Calculated properties

crystal  space group  system  method  adsorption energy of atomic hydrogen at the GGA-RPBE level [eV]
scandium tantalum carbide ScTaC  No. 164  (0001) facet, slab: large  RPBE  -1.066